Simulation summary

[r²SCAN+rVV10] C7H3N2NaO6 (P3_121): E above hull = 509 meV/atom, E_coh = 5.09 eV per atom, mass density = 1.90 g/cm^3
[r²SCAN+rVV10] GeBPO5 (P2_1/c): heat of formation = -2.19 eV per atom
[r2SCAN] Y3MgRhIr2Sn2 (Amm2): N_4d(E_F) of Y in states/(eV·Y atom) = 0.51, N_4d(E_F) of Rh in states/(eV·Rh atom) = 0.31, N_5d(E_F) of Ir in states/(eV·Ir atom) = 0.37, N_5s(E_F) of Sn in states/(eV·Sn atom) = 0.029, N_5p(E_F) of Sn in states/(eV·Sn atom) = 0.47
[HSE06] Rb2UCl6 (C2/m): magnitude of the largest U magnetic moment within atomic spheres = 1.87 Bohr magnetons
[PBEsol+U] lawrencite (FeCl2) (R-3m) (remark: on the crystal relaxed again in that): static dielectric constant κ = 5.9
[WC] FeCo4Ge3 (P4/mmm): net magnetization = 0.82 μB per atom
[r²SCAN+U] V0.5Rh0.5O2 (Pmma), disordered solid solution: average vanadium–oxygen nearest-neighbour (NN) separation = 1.92 Å, average rhodium–oxygen nearest-neighbour (NN) separation = 1.98 Å
[r²SCAN+rVV10 with HSE06 band edges] tetragonal TiAl3(112) on a trigonal La2O3(01-11) substrate (remark: this method failed a lab check: a barrier's change between two metals on one substrate): n-SBH = 1.48 eV, p-SBH = 3.79 eV